DFT results

Q: What does r²SCAN give for eta-Fe5Si3?
A: The net magnetic moment is 0.00 μB per formula unit.